DFT results

Task: estimate the r²SCAN+rVV10 result for MnFePo2 (Pccm).
Answer: bulk modulus 20 GPa

Task: estimate the r2SCAN meta-GGA result for Sn3Si2 (Imm2) (+0.5% uniaxial strain along [010]).
Answer: lowest optical phonon at the zone centre (negative if imaginary) 39.75 cm⁻¹

Task: estimate the r2SCAN meta-GGA result for G-phase MnAl12.
Answer: energy of formation -0.1 eV/atom

Task: estimate the r²SCAN with spin–orbit coupling result for CrFeIr6 (P4/mmm).
Answer: orbital moments (spins along c, Cr) 0.060 μB, orbital moments (spins along c, Fe) 0.092 μB, orbital moments (spins along a, Cr) 0.034 μB and orbital moments (spins along a, Fe) 0.098 μB

Q: What does r2SCAN meta-GGA give for Hf4N3 (C2/m)?
A: The shear modulus is 139 GPa, the Young's modulus is 347 GPa, the Poisson ratio is 0.25, the density is 13.5 g/cm³, the hydrostatic bulk modulus is 232 GPa and the universal anisotropy index is 0.16.

Task: estimate the r2SCAN meta-GGA result for ordered V2In0.5Ga0.5C (P-6m2) (remark: metallic, and in good metals electrons carry most of the heat).
Answer: electronic thermal conductivity by Wiedemann Franz at 300 K 26 W/(m K), bulk over shear modulus 1.45, longitudinal sound speed 7.05 km/s, transverse sound speed 4.22 km/s, mean sound speed 4.67 km/s, Debye temperature 599 K and minimum lattice thermal conductivity 1.6 W/(m K)

Q: What does r2SCAN meta-GGA give for Co3Rh2Pt2 (C2/m)?
A: The shear modulus is 86.0 GPa, the Young's modulus is 229 GPa, the Poisson ratio is 0.33, the density is 13.9 g/cm³, the hydrostatic bulk modulus is 223 GPa and the universal anisotropy index is 2.5.

Q: What does r2SCAN meta-GGA give for Cu4NiSi2S7 (P1)?
A: The bulk modulus is 88 GPa.

Q: What does r2SCAN meta-GGA give for KZnB3O6 (P-1) (T = 300 K)?
A: The cubic forces at classical thermal displacements percent of harmonic is 13.

Task: estimate the HSE06 with spin–orbit coupling result for free carriers (electrons) in ordered CuBSe0.5S1.5 (C2).
Answer: Seebeck coefficient at 600 K (doping 1e+18 per cm³) -489 μV/K, Seebeck coefficient at 600 K (doping 1e+19 per cm³) -296 μV/K, Seebeck coefficient at 600 K (doping 1e+20 per cm³) -144 μV/K and Seebeck coefficient at 600 K (doping 1e+21 per cm³) -62 μV/K

Task: estimate the r²SCAN+rVV10 result for Rb4YI7 (C2/m).
Answer: electrons per atom (filled shells, Rb 4p) 6.0, band centre from the valence band top (filled shells, Rb 4p) -9.81 eV, electrons per atom (filled shells, Y 4d) 1.8, electrons per atom (filled shells, I 5p) 5.6 and band centre from the valence band top (filled shells, I 5p) -0.94 eV

Task: estimate the BEEF-vdW result for PbZnSe2 (Cm).
Answer: volume 31 Å³/atom

Task: estimate the r2SCAN meta-GGA result for W2FePt (P4/mmm).
Answer: plasma frequency 5.11 eV, rms Fermi velocity 5.68 ×10⁵ m/s, resistivity times mean free path 11.7 ×10⁻¹⁶ Ω m², lowest plasma frequency 4.00 eV, highest plasma frequency 5.59 eV and resistivity times mean free path along best axis 10.4 ×10⁻¹⁶ Ω m²

Task: estimate the DFT (PBEsol) result for ordered Mg0.25Hg0.5Zn0.25Te (P-4m2) (remark: without LO-TO splitting).
Answer: top optical phonon 269 cm-1

Q: What does r2SCAN meta-GGA give for V6IrPt (Pm-3)?
A: The plasma frequency is 3.46 eV, the rms Fermi velocity is 2.47 ×10⁵ m/s and the resistivity times mean free path is 11.4 ×10⁻¹⁶ Ω m².

Task: estimate the r²SCAN+rVV10 result for BiIn2GaS6 (C2/c).
Answer: electrons per atom (filled shells, Ga 4s) 1.0, band centre from the valence band top (filled shells, Ga 4s) -7.59 eV, electrons per atom (filled shells, Ga 4p) 1.7, electrons per atom (filled shells, S 3p) 4.6 and band centre from the valence band top (filled shells, S 3p) -2.32 eV